Calculations on rhombohedral AuPd2Ba (R-3m) with r2SCAN meta-GGA yield an energy above hull (E_hull) of 59 meV per atom, a crystal binding energy relative to isolated atoms of 3.98 eV atom⁻¹, a density of states at the Fermi level of 0.31 per eV per atom, a band value of the electronic specific heat coefficient of 2.92 mJ/(mol K²), a mass density of 9.19 g/cc and a formation enthalpy with spin-orbit coupling of -0.569 eV atom⁻¹.
With r2SCAN+U, we obtain for Ba3Mn2HfO9 (P63/mmc) a vib. entropy (50 K) of 24 J/(mol K), a vib. entropy (100 K) of 86 J/(mol K), a vib. entropy (200 K) of 216 J/(mol K), a vib. entropy (298 K) of 324 J/(mol K), a vib. entropy (600 K) of 554 J/(mol K) and a vib. entropy (1000 K) of 738 J/(mol K).
Calculations on a (100) film of MnCr5 (slab thickness ca. 13 Å, Miller indices {100} referred to the underlying cubic lattice) with PBEsol+DMFT yield a coefficient of the T-linear term in the electronic heat capacity of 48.018 mJ/(mol K²).
With r2SCAN meta-GGA, we obtain for trigonal AgPt3Ni2 (P-3m1) an energy above hull (E_hull) of 23 meV per atom, a crystal binding energy relative to isolated atoms of 4.96 eV atom⁻¹, a density of states at the Fermi level of 0.62 per eV per atom, a band value of the electronic specific heat coefficient of 8.76 mJ/(mol K²), a mass density of 15.66 g/cc and a formation enthalpy with spin-orbit coupling of -0.080 eV atom⁻¹.